DFT results

formula, symmetry, system, lab value, method, remark, result
rhombohedral AcLi2KCl6, R3, -, -, r2SCAN+rVV10, -, hull distance 80 meV atom⁻¹; atomisation energy per atom 4.02 eV per atom; volumetric mass density 3.48 g/cm3; ΔHf (incl. SOC) -2.432 eV per atom
monoclinic BiLaCs2Se4, P2/m, "point defect Ge_Bi, site fraction 1/4", -, r2SCAN, -, a-axis lattice constant 7.590 Å; unit-cell parameter b 4.386 Å; cell parameter along the c axis 8.754 Å; mean dopant-site bond length (CN = 6) 2.810 Å; change in average atomic volume -1.507 %
film of cubic RbCaF3(110) on cubic CaF2(110), -, -, -, r2SCAN+rVV10 with HSE06 band edges, -, valence band discontinuity ΔEv (positive if higher in RbCaF3) 0.311 eV; conduction band discontinuity ΔEc (positive if higher in RbCaF3) -0.465 eV
Ni5PtZn2, Cmmm, -, -, r2SCAN, "metallic, and in good metals electrons carry most of the heat", B/G 2.65; longitudinal sound velocity 5.20 km s⁻¹; transverse speed of sound 2.60 km s⁻¹; average sound speed v_avg 2.92 km s⁻¹; Debye temperature TD 382 K; minimum phonon thermal conductivity 1.1 W/m-K
cubic TiPdBa2O6, Fm-3m, -, -, r2SCAN, -, G-modulus 101 GPa; Young's modulus 253 GPa; Poisson's ratio ν 0.25; volumetric mass density 6.80 g/cm3; inverse volume compressibility 170 GPa; universal anisotropy index (5G_V/GR + KV/KR − 6) 0.02
beta-U2N3, -, -, -, r2SCAN, -, worst-axis ρ0λ 60.5 ×10⁻¹⁶ Ω m²; current spin polarization 100 %
L21 Co2FeAl(110) on rhombohedral Ba3As2O8(01-12), -, -, -, r2SCAN+rVV10, -, shortest nearest-neighbour distance across the interface 2.07 Å; interface dipole potential 2.28 eV
Tl2SbCl3F2, P-1, -, -, r2SCAN+rVV10, -, 6s-projected electron count per Tl site in the occupied bands 2.0; centre of gravity of the occupied Tl 6s states with respect to the top of the valence band -3.34 eV; 6p-projected electron count per Tl site in the occupied bands 0.5; centre of gravity of the occupied Tl 6p states with respect to the top of the valence band -3.13 eV; 5s-projected electron count per Sb site in the occupied bands 1.7; centre of gravity of the occupied Sb 5s states with respect to the top of the valence band -6.84 eV
triclinic WCaON2, P1, -, -, r2SCAN, signs depend on the cell's orientation, piezoelectric modulus d11 -8.8 pC/N; piezoelectric modulus d12 5.9 pC/N; piezoelectric modulus d13 -1.5 pC/N; piezoelectric modulus d14 -10.4 pC/N; piezoelectric modulus d15 -41.6 pC/N; piezoelectric modulus d16 -16.8 pC/N
WSi2N4, P-6m2, (10-10) surface, -, r2SCAN, may be polar, surface energy 4.24 J m-2
Ca2FeO4, I4/mmm, -, -, HSE06, -, computed band gap in one spin channel 2.16 eV
tetragonal AuPtMgBa2, P4/nmm, -, -, r2SCAN, -, 5p-projected electron count per Ba site in the occupied bands 6.0; centre of gravity of the occupied Ba 5p states with respect to the Fermi energy -13.91 eV; 5d-projected electron count per Pt site in the occupied bands 9.6; centre of gravity of the occupied Pt 5d states with respect to the Fermi energy -2.62 eV; 5d-projected electron count per Au site in the occupied bands 9.9; centre of gravity of the occupied Au 5d states with respect to the Fermi energy -4.82 eV
cubic BiInHf6, Pm-3, -, -, r2SCAN, -, magnetization 0.061 T; spin polarization P at the Fermi energy 0.0 %
tetragonal CaSO4, I41/amd, -, "CaSO4 (anhydrite, Cmcm): electronic permittivity 2.5 (polycrystal, optical frequencies)", r2SCAN, -, ε∞ (r2SCAN) 2.63
orthorhombic AlWSeS3, Amm2, -, -, HSE06, -, cell volume per atom 19.7 A^3/atom
tetragonal ordered InP0.25As0.25Sb0.5, P-4m2, -, -, HSE06, -, computed band gap Eg 0.26 eV
Bi2VO5, Ama2, -, -, r2SCAN+U, -, hull distance 112 meV atom⁻¹; volumetric mass density 8.13 g/cm3; ΔHf (incl. SOC) -1.610 eV per atom
triclinic MoMgLa2O6, P-1, -, -, r2SCAN+U, -, compression modulus 152 GPa
(100) monoclinic CsB5O8 surface, P21/c, terminated by O over O and BO, -, r2SCAN, -, out-of-plane displacement of outer oxygen atoms (positive away from the slab centre) -0.31 Å
rhombohedral RhNiF6, R-3, "point defect Pt_Ni, site fraction 1/4", -, PBEsol, -, density of states N(E) averaged over approximately EF ± 0.4 eV 0.604 states/eV per atom; DOS spin polarization near EF -26.89 %; total magnetization of the cell 7.912 Bohr magnetons; maximum atom-resolved spin moment 1.722 Bohr magnetons
cubic YPt3(110) on monoclinic In6S7(100), -, -, -, r2SCAN+rVV10, this method failed a lab check: work of separation, interface separation energy 2.48 J m-2
Ca3Al2Sb4, C2/c, -, -, r2SCAN+rVV10, -, 3p-projected electron count per Al site in the occupied bands 2.0; 5s-projected electron count per Sb site in the occupied bands 1.6; centre of gravity of the occupied Sb 5s states with respect to the top of the valence band -9.45 eV; 5p-projected electron count per Sb site in the occupied bands 4.3; centre of gravity of the occupied Sb 5p states with respect to the top of the valence band -2.50 eV
orthorhombic ZrSnO3, Amm2, "(010)-plane biaxial strain: +1%, cell clamped out of plane", -, PET-OMat-S (machine-learned potential), -, total energy per atom referenced to zero strain 2.213 meV atom⁻¹; average of the two in-plane principal stresses (tension taken as positive) 2.302 GPa
monoclinic VCaF4, C2/c, -, -, r2SCAN+U, -, m*_DOS (electrons) 0.44 m0; effective density of states in the conduction band at room temperature 7.2e+18 per cm³; E(next same-spin CB) − E(lowest CB) 0.51 eV; energy of the opposite-spin conduction band minimum above the CBM 0.48 eV; effective hole mass 39 m0; mh* (DOS) 17 m0